Simulation summary

## CoPtAgAl [F-43m, #216]
AM05 results
remark: doubtful
total magnetic moment per formula unit: 0.23 μB

## Tl2PbVO4 [P21/m]
r²SCAN+U results
remark: the magnetic order is undecided
net moment: 1.00 μB/formula unit

## Ti4WCo3 [P4/mmm]
r²SCAN results
magnetic moment per formula unit: 2.15 μB

## NbFe3Ni12 [Im-3m]
r²SCAN results
magnetic moment per formula unit: 15.51 μB

## TiTaCo4Ir2 [Pmm2, #25]
GGA-PBEsol results
remark: another spin order may be lower
total magnetic moment: 0.72 μB per formula unit

## Na6Ni3MnSb2O12 [P2, #3]
r²SCAN+U results
remark: the magnetic order is undecided
net moment: 3.00 μB/formula unit

## NiSn2O5 [Cmcm, #63]
PBE+U results
magnetic moment: 0.00 μB/formula unit

## LaAl25O38 [P-6m2, #187]
HSE results
net magnetic moment: 0.00 μB per formula unit

## Mn2ZrTe4 [C2/m, #12]
r²SCAN+rVV10 results
net magnetic moment: 0.00 μB per formula unit

## BaPbF6 [R-3m, #166]
r²SCAN+rVV10 results
total magnetic moment per formula unit: 0.00 μB

## Ni5Cu4 [I4/mmm]
HSE results
remark: doubtful: the run may have ended in a false, metastable or unconverged electronic or spin state
magnetic moment per formula unit: 3.40 μB

## Cd2SbBr [I-42d]
r²SCAN results
net moment: 0.00 μB/formula unit

## MnSb [P63/mmc]
r²SCAN results
total magnetic moment per formula unit: 3.75 μB

## Zr4C3H [R-3m, #166]
r²SCAN results
total magnetic moment: 0.67 μB per formula unit

## Bi25GaO39 [P1, #1]
r²SCAN results
net moment: 0.00 μB/formula unit

## NASICON-type V2(SO4)3
r²SCAN+U results
total spin moment: 4.00 μB/formula unit

## In33As28S7 [R3, #146]
r²SCAN+rVV10 results
net moment: 0.00 μB/formula unit

## Zr8S13Cl [R3, #146]
r²SCAN results
total magnetic moment: 0.00 μB per formula unit

## Hf5GaSn3 [P6_3/mcm, #193]
r²SCAN results
net magnetic moment: 0.00 μB/formula unit

## GdF3 [Pnma, #62]
r²SCAN results
total magnetic moment: 7.0 μB per formula unit

## Al2Mo3N6 [P6_3/mcm, #193]
r²SCAN results
total magnetic moment: 0.00 μB per formula unit

## ZrOsB [P-62m, #189]
r²SCAN results
net moment: 0.00 μB/formula unit

## RhCo3 [R-3m, #166]
PW91 results
remark: another spin order may be lower
magnetic moment: 5.68 μB per formula unit

## VSnS4 [P3m1, #156]
LDA+U results
remark: another spin order may be lower
magnetic moment per formula unit: 1.00 μB